compound & theory & remark & result \\
\hline
a-Si$_{28.6}$B$_{11.7}$O$_{29.9}$N$_{29.9}$ & r²SCAN with HSE06's shift & a learned potential made the glass & computed E$_g$ (Tauc) 4.73 eV; refractive index at a wavelength of 633 nm 1.743 \\
a-Zr$_{22.7}$Hf$_{5.7}$Al$_{4.3}$Si$_{2.8}$O$_{56.2}$N$_{8.4}$ & r²SCAN with HSE06's shift & a learned potential made the glass & computed E$_g$ (Tauc) 4.06 eV; refractive index at a wavelength of 633 nm 2.160 \\
amorphous tin gallium zinc oxide (Sn$_{0.4}$Ga$_{0.36}$Zn$_{0.24}$O$_{1.58}$) & r²SCAN with HSE06's shift & a learned potential made the glass & computed E$_g$ (Tauc) 2.559 eV; refractive index at a wavelength of 633 nm 1.998 \\
amorphous Nb60Hf33Te7 oxide & r²SCAN with HSE06's shift & a learned potential made the glass & computed E$_g$ (Tauc) 4.213 eV; refractive index at a wavelength of 633 nm 2.159 \\
a-Si$_{37.4}$Al$_{4.6}$O$_{10.4}$N$_{47.5}$ & r²SCAN with HSE06's shift & a learned potential made the glass & computed E$_g$ (Tauc) 4.875 eV; refractive index at a wavelength of 633 nm 1.967 \\
amorphous Si35Ge29Se36 & r²SCAN with HSE06's shift & a learned potential made the glass; this method failed a lab check: Tauc gap, between like materials & computed E$_g$ (Tauc) 1.178 eV \\
amorphous Sb42Te58 & r²SCAN with HSE06's shift & a learned potential made the glass; this method failed a lab check: Tauc gap, between like materials & computed E$_g$ (Tauc) 0.691 eV \\
a-As-Se-Ge (40 at.% Se and 15 at.% Ge, balance As) & r²SCAN with HSE06's shift & a learned potential made the glass; this method failed a lab check: Tauc gap, between like materials & computed E$_g$ (Tauc) 1.271 eV \\
amorphous silicon boron barium calcium oxide (Si$_{0.69}$B$_{0.16}$Ba$_{0.08}$Ca$_{0.07}$O$_{1.77}$) & r²SCAN with HSE06's shift & a learned potential made the glass & computed E$_g$ (Tauc) 6.979 eV; refractive index at a wavelength of 633 nm 1.505 \\
amorphous silicon boron aluminum oxide (Si$_{0.55}$B$_{0.37}$Al$_{0.08}$O$_{1.775}$) & r²SCAN with HSE06's shift & a learned potential made the glass & computed E$_g$ (Tauc) 7.816 eV; refractive index at a wavelength of 633 nm 1.490 \\
amorphous silicon titanium aluminum boron oxide (Si$_{0.42}$Ti$_{0.25}$Al$_{0.23}$B$_{0.1}$O$_{1.835}$) & r²SCAN with HSE06's shift & a learned potential made the glass & computed E$_g$ (Tauc) 4.52 eV; refractive index at a wavelength of 633 nm 1.684 \\
a-Se-As (28 at.% As, balance Se) & r²SCAN with HSE06's shift & a learned potential made the glass; this method failed a lab check: Tauc gap, between like materials & computed E$_g$ (Tauc) 1.509 eV \\
a-Se-Ge (18 at.% Ge, balance Se) & r²SCAN with HSE06's shift & a learned potential made the glass; this method failed a lab check: Tauc gap, between like materials & computed E$_g$ (Tauc) 1.705 eV \\
amorphous Zr77Hf23 oxynitride with 24% N & r²SCAN with HSE06's shift & a learned potential made the glass & computed E$_g$ (Tauc) 3.642 eV; refractive index at a wavelength of 633 nm 2.385 \\
a-SiGeTiOx (Si:Ge:Ti = 72:20:8) & r²SCAN with HSE06's shift & a learned potential made the glass & computed E$_g$ (Tauc) 5.315 eV; refractive index at a wavelength of 633 nm 1.520 \\
amorphous zinc tin tungsten oxide (Zn$_{0.52}$Sn$_{0.37}$W$_{0.11}$O$_{1.59}$) & r²SCAN with HSE06's shift & a learned potential made the glass & computed E$_g$ (Tauc) 3.123 eV; refractive index at a wavelength of 633 nm 2.064 \\